Task: estimate the r²SCAN+rVV10 result for Ca$_2$Y$_2$P$_3$ [No. 166].
Answer: cell volume (hexagonal axes, Z = 3) 576.0 Å³

Q: What does r²SCAN+rVV10 give for Hg$_2$Cd$_3$Se$_5$ [No. 156]?
A: The conventional cell volume is 2291 Å³ and the number of formula units Z is 8.

Q: What does r²SCANh give for Ca$_8$Mg$_8$(AsO$_4$)$_7$(PO$_4$)F$_8$ [No. 5]?
A: The unit cell volume is 1531 Å³ and the number of atoms in the cell is 128.

Q: What does MACE-MPA-0+D3(BJ) (machine-learned potential) give for ZrHfO4 [Pnc2]?
A: The cell volume V is 149.7 Å³ and the number of formula units Z is 2.

Task: estimate the LDA result for Al$_5$P$_3$BiSb [No. 160].
Answer: volume of the unit cell (hexagonal axes, 30 atoms) 703.8 Å³

Task: estimate the r2SCAN result for CaYIrZn [No. 5].
Answer: unit-cell volume 183.3 Å³ and number of atoms in the cell 8

Task: estimate the PET-OMAD-S (machine-learned potential) result for rock-salt InN [No. 225].
Answer: unit cell volume 100.6 Å³ and number of atoms in the cell 8

Task: estimate the PET-OMAD-S (machine-learned potential) result for YGa$_2$Al$_3$N$_6$ [No. 156].
Answer: conventional cell volume 142.5 Å³ and number of atoms in the cell 12

Q: What does SevenNet-0 (machine-learned potential) give for InGa$_3$Al$_2$N$_6$ [No. 156]?
A: The unit cell volume (Z = 1) is 144.2 Å³.

Q: What does SevenNet-0 (machine-learned potential) give for BaHgAsF [No. 129]?
A: The conventional cell volume is 196.4 Å³ and the number of atoms in the cell is 8.

Task: estimate the r2SCAN result for LiMg2HgF6 [R-3].
Answer: volume of the unit cell (hexagonal axes, Z = 6) 828.6 Å³

Q: What does PBEsol give for Hf$_2$NiAg$_3$ [No. 99]?
A: The conventional cell volume is 101.3 Å³ and the number of formula units Z is 1.